DFT results

Calculations on alpha-BBO (BaB2O4) with r²SCAN yield a u_rms,∥c(Ba, 298 K) of 0.126 Å, an rms displacement of Ba perpendicular to c at 298 K of 0.103 Å, a u_rms,∥c(B, 298 K) of 0.142 Å, an rms displacement of B perpendicular to c at 298 K of 0.095 Å, a u_rms,∥c(O, 298 K) of 0.177 Å and an rms displacement of O perpendicular to c at 298 K of 0.100 Å. With r²SCAN, we obtain for O8 P2 Pd1 Sr1 (space group C2/c) an rms vibrational amplitude of Sr in the a direction at 298 K of 0.091 Å, a root-mean-square displacement of strontium atoms along b at 298 K of 0.098 Å, a u_rms,∥c(Sr, 298 K) of 0.100 Å, an rms vibrational amplitude of Pd in the a direction at 298 K of 0.067 Å, a root-mean-square displacement of palladium atoms along b at 298 K of 0.056 Å and a u_rms,∥c(Pd, 298 K) of 0.065 Å. With r²SCAN, we obtain for Ag2 O5 Te1 (space group Cc) an rms vibrational amplitude of O in the a direction at 298 K of 0.120 Å, a root-mean-square displacement of oxygen atoms along b at 298 K of 0.092 Å and a u_rms,∥c(O, 298 K) of 0.124 Å. With r2SCAN+U, we obtain for Ca2 Co1 F6 (space group P2_1/c) an rms vibrational amplitude of Ca in the a direction at 298 K of 0.096 Å, a root-mean-square displacement of calcium atoms along b at 298 K of 0.088 Å, a u_rms,∥c(Ca, 298 K) of 0.109 Å, an rms vibrational amplitude of Co in the a direction at 298 K of 0.090 Å, a root-mean-square displacement of cobalt atoms along b at 298 K of 0.101 Å and a u_rms,∥c(Co, 298 K) of 0.098 Å. Calculations on As2 Ir1 Si3 (space group P1) with r²SCAN yield an rms vibrational amplitude of As in the a direction at 298 K of 0.068 Å, a root-mean-square displacement of arsenic atoms along b at 298 K of 0.066 Å and a u_rms,∥c(As, 298 K) of 0.068 Å. With r²SCAN, we obtain for H1 O2 Y1 (space group P2_1/m) an rms vibrational amplitude of H in the a direction at 298 K of 0.107 Å, a root-mean-square displacement of hydrogen atoms along b at 298 K of 0.311 Å and a u_rms,∥c(H, 298 K) of 0.208 Å. With r²SCAN, we obtain for Be1 F4 K1 Li1 (space group P6_3) a u_rms,∥c(F, 298 K) of 0.193 Å and an rms displacement of F perpendicular to c at 298 K of 0.169 Å. With r2SCAN+U, we obtain for Cl6 Li1 Rb2 V1 (space group C2/m) an rms vibrational amplitude of V in the a direction at 298 K of 0.115 Å, a root-mean-square displacement of vanadium atoms along b at 298 K of 0.114 Å, a u_rms,∥c(V, 298 K) of 0.112 Å, an rms vibrational amplitude of Cl in the a direction at 298 K of 0.160 Å, a root-mean-square displacement of chlorine atoms along b at 298 K of 0.161 Å and a u_rms,∥c(Cl, 298 K) of 0.163 Å. With r2SCAN+rVV10, we obtain for K6 Mn1 Se4 (space group P6_3mc) a u_rms,∥c(K, 298 K) of 0.169 Å, an rms displacement of K perpendicular to c at 298 K of 0.155 Å, a u_rms,∥c(Mn, 298 K) of 0.132 Å, an rms displacement of Mn perpendicular to c at 298 K of 0.118 Å, a u_rms,∥c(Se, 298 K) of 0.142 Å and an rms displacement of Se perpendicular to c at 298 K of 0.131 Å. With r²SCAN, we obtain for As1 Ir1 S1 (space group Pca2_1) an rms vibrational amplitude of S in the a direction at 298 K of 0.056 Å, a root-mean-square displacement of sulfur atoms along b at 298 K of 0.056 Å and a u_rms,∥c(S, 298 K) of 0.056 Å. Calculations on molybdenite (MoS2) (space group P6_3/mmc) with r2SCAN+rVV10 yield a u_rms,∥c(Mo, 298 K) of 0.082 Å, an rms displacement of Mo perpendicular to c at 298 K of 0.058 Å, a u_rms,∥c(S, 298 K) of 0.086 Å and an rms displacement of S perpendicular to c at 298 K of 0.073 Å. Calculations on As1 Er1 Te1 (space group Pnma) with r²SCAN yield an rms vibrational amplitude of Te in the a direction at 298 K of 0.081 Å, a root-mean-square displacement of tellurium atoms along b at 298 K of 0.075 Å and a u_rms,∥c(Te, 298 K) of 0.081 Å. With r²SCAN, we obtain for Mg2GaPN4 (space group Pmn21) an rms vibrational amplitude of Mg in the a direction at 298 K of 0.067 Å, a root-mean-square displacement of magnesium atoms along b at 298 K of 0.065 Å, a u_rms,∥c(Mg, 298 K) of 0.074 Å, an rms vibrational amplitude of Ga in the a direction at 298 K of 0.062 Å, a root-mean-square displacement of gallium atoms along b at 298 K of 0.059 Å and a u_rms,∥c(Ga, 298 K) of 0.060 Å. Calculations on F6 Pd1 Zn2 (space group P-31m) with r²SCAN yield a u_rms,∥c(Zn, 298 K) of 0.105 Å, an rms displacement of Zn perpendicular to c at 298 K of 0.083 Å, a u_rms,∥c(Pd, 298 K) of 0.076 Å, an rms displacement of Pd perpendicular to c at 298 K of 0.078 Å, a u_rms,∥c(F, 298 K) of 0.114 Å and an rms displacement of F perpendicular to c at 298 K of 0.103 Å. With r2SCAN+rVV10, we obtain for ordered BaSe0.2S0.8 (space group Immm) an rms vibrational amplitude of Ba in the a direction at 298 K of 0.098 Å, a root-mean-square displacement of barium atoms along b at 298 K of 0.100 Å, a u_rms,∥c(Ba, 298 K) of 0.099 Å, an rms vibrational amplitude of Se in the a direction at 298 K of 0.104 Å, a root-mean-square displacement of selenium atoms along b at 298 K of 0.099 Å and a u_rms,∥c(Se, 298 K) of 0.103 Å. Calculations on BaGeSe2 (space group Pmc21) with r2SCAN+rVV10 yield an rms vibrational amplitude of Ba in the a direction at 298 K of 0.099 Å, a root-mean-square displacement of barium atoms along b at 298 K of 0.102 Å, a u_rms,∥c(Ba, 298 K) of 0.118 Å, an rms vibrational amplitude of Ge in the a direction at 298 K of 0.124 Å, a root-mean-square displacement of germanium atoms along b at 298 K of 0.140 Å and a u_rms,∥c(Ge, 298 K) of 0.109 Å. Calculations on B2 K3 O6 Y1 (space group Pnnm) with r²SCAN yield an rms vibrational amplitude of B in the a direction at 298 K of 0.103 Å, a root-mean-square displacement of boron atoms along b at 298 K of 0.086 Å, a u_rms,∥c(B, 298 K) of 0.079 Å, an rms vibrational amplitude of O in the a direction at 298 K of 0.160 Å, a root-mean-square displacement of oxygen atoms along b at 298 K of 0.104 Å and a u_rms,∥c(O, 298 K) of 0.091 Å. With r²SCAN, we obtain for FeCo6Ga5 (space group Cmmm) an rms vibrational amplitude of Ga in the a direction at 298 K of 0.067 Å, a root-mean-square displacement of gallium atoms along b at 298 K of 0.067 Å and a u_rms,∥c(Ga, 298 K) of 0.064 Å. With r²SCAN, we obtain for Mg2B24C (space group P-4n2) a u_rms,∥c(Mg, 298 K) of 0.091 Å, an rms displacement of Mg perpendicular to c at 298 K of 0.080 Å, a u_rms,∥c(B, 298 K) of 0.057 Å, an rms displacement of B perpendicular to c at 298 K of 0.056 Å, a u_rms,∥c(C, 298 K) of 0.056 Å and an rms displacement of C perpendicular to c at 298 K of 0.051 Å. With r²SCAN, we obtain for Ge1 Na1 O4 Y1 (space group Pnma) an rms vibrational amplitude of Ge in the a direction at 298 K of 0.068 Å, a root-mean-square displacement of germanium atoms along b at 298 K of 0.075 Å, a u_rms,∥c(Ge, 298 K) of 0.067 Å, an rms vibrational amplitude of O in the a direction at 298 K of 0.088 Å, a root-mean-square displacement of oxygen atoms along b at 298 K of 0.093 Å and a u_rms,∥c(O, 298 K) of 0.086 Å. Calculations on Ag1 In1 Se1 Te1 (space group Cc) with r2SCAN+rVV10 yield an rms vibrational amplitude of Te in the a direction at 298 K of 0.143 Å, a root-mean-square displacement of tellurium atoms along b at 298 K of 0.139 Å, a u_rms,∥c(Te, 298 K) of 0.162 Å, an rms vibrational amplitude of Se in the a direction at 298 K of 0.144 Å, a root-mean-square displacement of selenium atoms along b at 298 K of 0.143 Å and a u_rms,∥c(Se, 298 K) of 0.138 Å. Calculations on Cl3 Cu1 Rb2 (space group Pnma) with r2SCAN+rVV10 yield an rms vibrational amplitude of Rb in the a direction at 298 K of 0.144 Å, a root-mean-square displacement of rubidium atoms along b at 298 K of 0.151 Å, a u_rms,∥c(Rb, 298 K) of 0.146 Å, an rms vibrational amplitude of Cu in the a direction at 298 K of 0.158 Å, a root-mean-square displacement of copper atoms along b at 298 K of 0.180 Å and a u_rms,∥c(Cu, 298 K) of 0.164 Å. Calculations on BaGeSe3 (space group Cmce) with r2SCAN+rVV10 yield an rms vibrational amplitude of Ba in the a direction at 298 K of 0.154 Å, a root-mean-square displacement of barium atoms along b at 298 K of 0.116 Å, a u_rms,∥c(Ba, 298 K) of 0.126 Å, an rms vibrational amplitude of Ge in the a direction at 298 K of 0.089 Å, a root-mean-square displacement of germanium atoms along b at 298 K of 0.118 Å and a u_rms,∥c(Ge, 298 K) of 0.119 Å. With r²SCAN, we obtain for Cs4 F12 Ga2 K1 Li1 (space group R-3m) a u_rms,∥c(Ga, 298 K) of 0.096 Å, an rms displacement of Ga perpendicular to c at 298 K of 0.102 Å, a u_rms,∥c(F, 298 K) of 0.141 Å and an rms displacement of F perpendicular to c at 298 K of 0.142 Å.